First-principles data

CoF2 (P42/mnm)
functional: r2SCAN0
calculated E_gap: 6.47 eV

Au2BaP4 (Fddd, #70)
functional: DFT-HSE06
calculated E_gap: 0.68 eV

Ba7B4Se13 (C2/c, #15)
functional: DFT-HSE06
calculated E_gap: 2.87 eV

PbSnGe3Si (Cc, #9)
functional: r2SCAN-L
calculated E_gap: 0.00 eV

AgMgBaGe2 (1 0 0) (I-4m2, #119), t_film = 9.0 Å
functional: HISS+SOC
calculated E_gap: 0.00 eV

Tm2S2ICl (Pmm2, #25)
functional: DFT-HSE06
remark: 4f levels left out
calculated E_gap: 3.49 eV

ULa3Rb4Te8 (R-3m, #166)
functional: DFT-HSE06
calculated E_gap: 1.40 eV

Zr4Hf (Immm, #71)
functional: DFT-HSE06
calculated E_gap: 0.00 eV

Sc4As3N (Pm-3m)
functional: DFT (LDA)
calculated E_gap: 0.00 eV

Cs2H2SiP4O14 (P-1, #2)
functional: DFT-HSE06
calculated E_gap: 7.13 eV

SbAsSe3 (P3m1)
functional: HSE06 with spin-orbit coupling
calculated E_gap: 0.59 eV

Sn3Se3S (P21/m)
functional: r2SCAN+rVV10
calculated E_gap: 0.00 eV

Sn2ZnSSe2 (P3m1)
functional: DFT (LDA)
remark: doubtful: the gap is so narrow that the bands may be crossed or inverted
calculated E_gap: 0.12 eV

ZrSeS (P3m1, #156)
functional: DFT-HSE06
calculated E_gap: 1.32 eV
measured: ZrSeS (P-3m1): band gap = 1.46 eV (single crystal, n-type, approximate)

Ba4Mn3TiO12 (R-3m)
functional: DFT-HSE06
calculated E_gap: 3.61 eV

Rb2LaScSe4 (P2/m)
functional: DFT-HSE06
calculated E_gap: 2.52 eV